Simulation summary

HfTi3Sb2 in I4mm by r²SCAN => energy above hull 22 meV/atom, cohesive energy 4.80 eV/atom, states at Fermi level 0.67 per eV per atom, unenhanced Sommerfeld coefficient 9.48 mJ/(mol K²), density 8.01 g/cm³, formation energy with spin-orbit coupling -0.547 eV/atom
FeMn2Ge5 in P-4n2, tetragonal by r²SCAN => energy above hull 165 meV/atom, cohesive energy 3.75 eV/atom, states at Fermi level 0.03 per eV per atom, unenhanced Sommerfeld coefficient 0.56 mJ/(mol K²), density 7.59 g/cm³
Ga3PdY in Pnma, orthorhombic by r²SCAN => energy above hull 48 meV/atom, cohesive energy 4.04 eV/atom, states at Fermi level 0.36 per eV per atom, unenhanced Sommerfeld coefficient 4.25 mJ/(mol K²), density 7.25 g/cm³
Pd6BaSi4 in P-6m2, hexagonal by r²SCAN => energy above hull 69 meV/atom, cohesive energy 4.77 eV/atom, states at Fermi level 0.35 per eV per atom, unenhanced Sommerfeld coefficient 9.0 mJ/(mol K²), density 8.26 g/cm³
AlPtPdHf in F-43m, cubic by r²SCAN => energy above hull 81 meV/atom, cohesive energy 5.93 eV/atom, states at Fermi level 0.49 per eV per atom, unenhanced Sommerfeld coefficient 4.64 mJ/(mol K²), density 12.86 g/cm³, formation energy with spin-orbit coupling -0.987 eV/atom
Hf2CrB6 in P6/mmm by r²SCAN => energy above hull 57 meV/atom, cohesive energy 6.70 eV/atom, states at Fermi level 0.13 per eV per atom, unenhanced Sommerfeld coefficient 2.79 mJ/(mol K²), density 9.37 g/cm³, formation energy with spin-orbit coupling -0.773 eV/atom
Zn2Rh4MnZr in P4/mmm, tetragonal by r²SCAN => energy above hull 0.0 meV/atom, cohesive energy 4.87 eV/atom, states at Fermi level 0.46 per eV per atom, unenhanced Sommerfeld coefficient 8.64 mJ/(mol K²), density 9.90 g/cm³
V10Mn in C2/m by r²SCAN => energy above hull 9 meV/atom, cohesive energy 4.57 eV/atom, states at Fermi level 1.27 per eV per atom, unenhanced Sommerfeld coefficient 33.0 mJ/(mol K²), density 6.46 g/cm³